[r2SCAN meta-GGA] Ba3Pd4In2 [C2/m]: Ba 5p PDOS per atom integrated over occupied states = 5.9, DOS-weighted average of E − EF over occupied Ba 5p states = -13.77 eV, Pd 4d PDOS per atom integrated over occupied states = 9.6, DOS-weighted average of E − EF over occupied Pd 4d states = -2.72 eV, In 5s PDOS per atom integrated over occupied states = 1.5, DOS-weighted average of E − EF over occupied In 5s states = -5.35 eV
[r2SCAN+U] MnGeF6 [Fm-3m, No. 225]: F 2p PDOS per atom integrated over occupied states = 5.6, mean energy of the filled fluorine 2p states measured from the valence band edge = -4.22 eV
[r2SCAN meta-GGA] BiSnPd2 [Pbcm, No. 57]: Bi 6s PDOS per atom integrated over occupied states = 1.8, DOS-weighted average of E − EF over occupied Bi 6s states = -11.04 eV, Bi 6p PDOS per atom integrated over occupied states = 3.1, DOS-weighted average of E − EF over occupied Bi 6p states = -3.22 eV
[r2SCAN meta-GGA] IrRu3 [Pmm2, No. 25]: Ru 4d PDOS per atom integrated over occupied states = 7.1, DOS-weighted average of E − EF over occupied Ru 4d states = -3.39 eV, Ir 5d PDOS per atom integrated over occupied states = 7.8, DOS-weighted average of E − EF over occupied Ir 5d states = -4.14 eV
[r2SCAN meta-GGA] La2NF [R-3m, No. 166]: F 2p PDOS per atom integrated over occupied states = 5.5, DOS-weighted average of E − EF over occupied F 2p states = -8.32 eV
[r2SCAN meta-GGA] FeMg2CaH8 [P-3m1, No. 164]: Fe 3d PDOS per atom integrated over occupied states = 7.3, mean energy of the filled iron 3d states measured from the valence band edge = -0.85 eV, H 1s PDOS per atom integrated over occupied states = 1.5, mean energy of the filled hydrogen 1s states measured from the valence band edge = -3.38 eV
[r2SCAN meta-GGA] LaAuZn2Ge [I4mm]: La 5d PDOS per atom integrated over occupied states = 2.4, DOS-weighted average of E − EF over occupied La 5d states = -2.60 eV, La 4f PDOS per atom integrated over occupied states = 0.2, DOS-weighted average of E − EF over occupied La 4f states = -1.88 eV, Au 5d PDOS per atom integrated over occupied states = 9.6, DOS-weighted average of E − EF over occupied Au 5d states = -5.10 eV
[r2SCAN+rVV10] C12H30N2O7 [R3, No. 146]: N 2p PDOS per atom integrated over occupied states = 3.1, mean energy of the filled nitrogen 2p states measured from the valence band edge = -5.42 eV
[r2SCAN meta-GGA] brannerite-type MgV2O6 [C2/m]: V 3d PDOS per atom integrated over occupied states = 2.9, mean energy of the filled vanadium 3d states measured from the valence band edge = -3.22 eV, O 2p PDOS per atom integrated over occupied states = 4.8, mean energy of the filled oxygen 2p states measured from the valence band edge = -2.23 eV
[r2SCAN meta-GGA] Ti4P3 [I-43d, No. 220]: Ti 3d PDOS per atom integrated over occupied states = 3.1, DOS-weighted average of E − EF over occupied Ti 3d states = -2.52 eV, P 3p PDOS per atom integrated over occupied states = 3.8, DOS-weighted average of E − EF over occupied P 3p states = -4.48 eV
[r2SCAN meta-GGA] Sr5NpN5 [C2]: Np 6d PDOS per atom integrated over occupied states = 2.2, mean energy of the filled neptunium 6d states measured from the valence band edge = -2.29 eV, Np 5f PDOS per atom integrated over occupied states = 3.8, mean energy of the filled neptunium 5f states measured from the valence band edge = -0.95 eV, N 2p PDOS per atom integrated over occupied states = 4.4, mean energy of the filled nitrogen 2p states measured from the valence band edge = -1.45 eV
[r2SCAN meta-GGA] PtPb2O6 [Pnnm, No. 58]: O 2p PDOS per atom integrated over occupied states = 4.8, mean energy of the filled oxygen 2p states measured from the valence band edge = -3.16 eV
[r2SCAN meta-GGA] Zn3Ag [P-6m2, No. 187]: Ag 4d PDOS per atom integrated over occupied states = 9.9, DOS-weighted average of E − EF over occupied Ag 4d states = -5.28 eV, Zn 3d PDOS per atom integrated over occupied states = 10, DOS-weighted average of E − EF over occupied Zn 3d states = -7.83 eV
[r2SCAN meta-GGA] MoErB3 [P2_1/m, No. 11]: Er 5d PDOS per atom integrated over occupied states = 2.1, DOS-weighted average of E − EF over occupied Er 5d states = -3.10 eV, Mo 4d PDOS per atom integrated over occupied states = 5.1, DOS-weighted average of E − EF over occupied Mo 4d states = -3.36 eV, B 2p PDOS per atom integrated over occupied states = 2.4, DOS-weighted average of E − EF over occupied B 2p states = -4.74 eV
[r2SCAN+rVV10] PtSr2 [C2/m, No. 12]: Pt 5d PDOS per atom integrated over occupied states = 9.5, DOS-weighted average of E − EF over occupied Pt 5d states = -2.84 eV
[r2SCAN meta-GGA] Cu10Ni2Y [Fmmm, No. 69]: Y 4d PDOS per atom integrated over occupied states = 2.3, DOS-weighted average of E − EF over occupied Y 4d states = -3.08 eV, Ni 3d PDOS per atom integrated over occupied states = 9.0, DOS-weighted average of E − EF over occupied Ni 3d states = -1.72 eV, Cu 3d PDOS per atom integrated over occupied states = 9.8, DOS-weighted average of E − EF over occupied Cu 3d states = -3.09 eV
[r2SCAN+U] NaTl2PuCl6 [P21/c]: Cl 3p PDOS per atom integrated over occupied states = 5.4, mean energy of the filled chlorine 3p states measured from the valence band edge = -2.69 eV
[r2SCAN meta-GGA] YScGa3 [Cmcm]: Ga 4p PDOS per atom integrated over occupied states = 2.5, DOS-weighted average of E − EF over occupied Ga 4p states = -2.60 eV
[r2SCAN meta-GGA] NbScCd2O6 [P2_1/c, No. 14]: O 2p PDOS per atom integrated over occupied states = 5.0, mean energy of the filled oxygen 2p states measured from the valence band edge = -1.91 eV
[r2SCAN meta-GGA] MgAg2Au [I-4m2]: Ag 4d PDOS per atom integrated over occupied states = 9.9, DOS-weighted average of E − EF over occupied Ag 4d states = -5.06 eV, Au 5d PDOS per atom integrated over occupied states = 9.8, DOS-weighted average of E − EF over occupied Au 5d states = -4.73 eV
[r2SCAN meta-GGA] Ni13Cr2 [P-1, No. 2]: Cr 3d PDOS per atom integrated over occupied states = 5.1, DOS-weighted average of E − EF over occupied Cr 3d states = -2.43 eV, Ni 3d PDOS per atom integrated over occupied states = 8.8, DOS-weighted average of E − EF over occupied Ni 3d states = -2.26 eV
[r2SCAN meta-GGA] CrRu3Ga2 [P4/mmm]: Cr 3d PDOS per atom integrated over occupied states = 4.9, DOS-weighted average of E − EF over occupied Cr 3d states = -2.42 eV, Ru 4d PDOS per atom integrated over occupied states = 7.4, DOS-weighted average of E − EF over occupied Ru 4d states = -2.48 eV, Ga 4s PDOS per atom integrated over occupied states = 1.0, DOS-weighted average of E − EF over occupied Ga 4s states = -7.55 eV
[r2SCAN meta-GGA] Ir5MoSc2B2 [P4/mbm, No. 127]: Sc 3d PDOS per atom integrated over occupied states = 1.8, DOS-weighted average of E − EF over occupied Sc 3d states = -3.42 eV, Mo 4d PDOS per atom integrated over occupied states = 5.2, DOS-weighted average of E − EF over occupied Mo 4d states = -3.35 eV, Ir 5d PDOS per atom integrated over occupied states = 7.9, DOS-weighted average of E − EF over occupied Ir 5d states = -4.02 eV
[r2SCAN+U] WTiO4 [Cmmm, No. 65]: Ti 3d PDOS per atom integrated over occupied states = 1.8, mean energy of the filled titanium 3d states measured from the valence band edge = -5.46 eV, W 5d PDOS per atom integrated over occupied states = 3.5, mean energy of the filled tungsten 5d states measured from the valence band edge = -4.33 eV, O 2p PDOS per atom integrated over occupied states = 4.9, mean energy of the filled oxygen 2p states measured from the valence band edge = -4.87 eV
[r2SCAN+rVV10] HgK2Rb2As2 [R-3m, No. 166]: Rb 4p PDOS per atom integrated over occupied states = 6.0, mean energy of the filled rubidium 4p states measured from the valence band edge = -11.82 eV, K 3p PDOS per atom integrated over occupied states = 6.0, mean energy of the filled potassium 3p states measured from the valence band edge = -14.72 eV, Hg 5d PDOS per atom integrated over occupied states = 9.9, mean energy of the filled mercury 5d states measured from the valence band edge = -7.06 eV
[r2SCAN meta-GGA] LaAl3 (lanthanum trialuminide) [P6_3/mmc, No. 194]: La 5d PDOS per atom integrated over occupied states = 2.4, DOS-weighted average of E − EF over occupied La 5d states = -2.20 eV, La 4f PDOS per atom integrated over occupied states = 0.2, DOS-weighted average of E − EF over occupied La 4f states = -1.35 eV, Al 3p PDOS per atom integrated over occupied states = 2.0, DOS-weighted average of E − EF over occupied Al 3p states = -3.38 eV
[r2SCAN meta-GGA] AgAu4Zn2 [I4/mmm]: Ag 4d PDOS per atom integrated over occupied states = 9.8, DOS-weighted average of E − EF over occupied Ag 4d states = -5.24 eV, Au 5d PDOS per atom integrated over occupied states = 9.8, DOS-weighted average of E − EF over occupied Au 5d states = -4.72 eV, Zn 3d PDOS per atom integrated over occupied states = 10, DOS-weighted average of E − EF over occupied Zn 3d states = -7.73 eV
[r2SCAN meta-GGA] Ir2Sn3 [C2/c]: Ir 5d PDOS per atom integrated over occupied states = 8.2, DOS-weighted average of E − EF over occupied Ir 5d states = -2.96 eV, Sn 5s PDOS per atom integrated over occupied states = 1.5, DOS-weighted average of E − EF over occupied Sn 5s states = -7.64 eV, Sn 5p PDOS per atom integrated over occupied states = 2.4, DOS-weighted average of E − EF over occupied Sn 5p states = -3.52 eV
[r2SCAN+rVV10] C16H20CoN14 [P-1]: Co 3d PDOS per atom integrated over occupied states = 7.3, mean energy of the filled cobalt 3d states measured from the valence band edge = -1.91 eV, C 2p PDOS per atom integrated over occupied states = 2.4, mean energy of the filled carbon 2p states measured from the valence band edge = -6.05 eV, N 2p PDOS per atom integrated over occupied states = 3.6, mean energy of the filled nitrogen 2p states measured from the valence band edge = -4.77 eV
[r2SCAN meta-GGA] Pd5LaSi2 [Immm, No. 71]: La 5d PDOS per atom integrated over occupied states = 2.0, DOS-weighted average of E − EF over occupied La 5d states = -2.71 eV, La 4f PDOS per atom integrated over occupied states = 0.2, DOS-weighted average of E − EF over occupied La 4f states = -2.30 eV, Pd 4d PDOS per atom integrated over occupied states = 9.3, DOS-weighted average of E − EF over occupied Pd 4d states = -3.60 eV
[r2SCAN meta-GGA] Pt2La2O5 [P4_2/m, No. 84]: La 5d PDOS per atom integrated over occupied states = 1.2, mean energy of the filled lanthanum 5d states measured from the valence band edge = -3.63 eV, La 4f PDOS per atom integrated over occupied states = 0.2, mean energy of the filled lanthanum 4f states measured from the valence band edge = -2.45 eV, Pt 5d PDOS per atom integrated over occupied states = 8.3, mean energy of the filled platinum 5d states measured from the valence band edge = -2.40 eV
[r2SCAN meta-GGA] Sn4AuCo [P4/mmm, No. 123]: Sn 5p PDOS per atom integrated over occupied states = 2.6, DOS-weighted average of E − EF over occupied Sn 5p states = -3.87 eV